Computed values

Q: What does DFT-HSE06 give for Fe6O in P-31m (remark: another spin order may be lower)?
A: The total spin moment per formula unit is 18.44 μB.

Q: What does MS0 give for PdCo2GeSi2 in P4/mmm (remark: another spin order may be lower)?
A: The total spin moment per formula unit is 1.56 μB.

Task: estimate the r²SCAN+U result for MgNiZrO4 in P2 (remark: the magnetic order is undecided).
Answer: total spin moment per formula unit 0.40 μB

Q: What does r²SCAN+rVV10 give for U3O11H4 in P1?
A: The total spin moment per formula unit is 0.00 μB.

Q: What does DFT-r2SCAN give for ScB3 in Pmma?
A: The total spin moment per formula unit is 0.00 μB.

Q: What does DFT-r2SCAN give for NbIrBa2O6 in Fm-3m?
A: The total spin moment per formula unit is 0.00 μB.

Q: What does DFT-r2SCAN give for L12 GaPt3 in Pm-3m?
A: The total spin moment per formula unit is 0.00 μB.

Q: What does DFT-PBEsol give for Zn3Fe2Ge in P63/mmc (remark: another spin order may be lower)?
A: The total spin moment per formula unit is 4.86 μB.

Task: estimate the DFT-r2SCAN result for Ta4InSe8 in F-43m.
Answer: total spin moment per formula unit 0.62 μB

Q: What does r²SCAN+rVV10 give for InBiSe2 in P-3m1?
A: The total spin moment per formula unit is 0.00 μB.

Task: estimate the DFT-r2SCAN result for MgEr in Pm-3m (remark: other calculations of this phase find no net moment).
Answer: total spin moment per formula unit 2.94 μB

Q: What does DFT-PBE give for Ni2FeMn in P4/mmm?
A: The total spin moment per formula unit is 0.00 μB.

Task: estimate the DFT-r2SCAN result for CaTiN2 in P2/c.
Answer: total spin moment per formula unit 0.00 μB

Task: estimate the r²SCAN+rVV10 result for Pb8Pd2Cs5 in Cmmm.
Answer: total spin moment per formula unit 0.00 μB

Task: estimate the r²SCAN+rVV10 result for CuInTe2 in P41212.
Answer: total spin moment per formula unit 0.00 μB

Task: estimate the DFT-r2SCAN result for Rh2CoZrTi2 in I4mm (remark: another spin order may be lower).
Answer: total spin moment per formula unit 0.60 μB

Q: What does DFT-r2SCAN give for GaTi6Sb in Pm-3?
A: The total spin moment per formula unit is 0.00 μB.

Task: estimate the r²SCAN+rVV10 result for CoPrB in P4/nmm (remark: 4f moments left out; the magnetic order is undecided).
Answer: total spin moment per formula unit 0.29 μB

Task: estimate the r²SCAN+rVV10 result for ZnCd4Se5 in R3m.
Answer: total spin moment per formula unit 0.00 μB

Q: What does OFR2 give for Co3Fe2Mn5 in P4/mmm (remark: another spin order may be lower)?
A: The total spin moment per formula unit is 18.13 μB.

Task: estimate the DFT-r2SCAN result for Be3Mn in Pm-3m.
Answer: total spin moment per formula unit 1.22 μB

Task: estimate the DFT-PBEsol result for Co2FeSi in P4/mmm.
Answer: total spin moment per formula unit 5.17 μB

Task: estimate the DFT-r2SCAN result for α-MnSO4 (remark: other calculations of this phase find no net moment).
Answer: total spin moment per formula unit 5.00 μB

Task: estimate the r²SCAN-L result for NiPdCo in C2/m.
Answer: total spin moment per formula unit 2.86 μB

Q: What does DFT-PBE give for marcasite-type CrSb2?
A: The total spin moment per formula unit is 0.00 μB.

Task: estimate the DFT-r2SCAN result for NpAgCa2O6 in C2/m.
Answer: total spin moment per formula unit 0.00 μB

Task: estimate the DFT-HSE06 result for Ag2ZnSiS4 in Pc.
Answer: total spin moment per formula unit 0.00 μB

Task: estimate the DFT-r2SCAN result for HgZnSiS4 in I-4.
Answer: total spin moment per formula unit 0.00 μB

Q: What does DFT-r2SCAN give for AlGa4Fe in I4/mcm?
A: The total spin moment per formula unit is 1.67 μB.

Q: What does DFT-PBE give for Y2CaBaO5 in Cmcm?
A: The total spin moment per formula unit is 0.00 μB.

Task: estimate the DFT-r2SCAN result for HfGe2 in Immm.
Answer: total spin moment per formula unit 0.00 μB

Q: What does r²SCAN+rVV10 give for Hg2SO4 in Cmme?
A: The total spin moment per formula unit is 0.00 μB.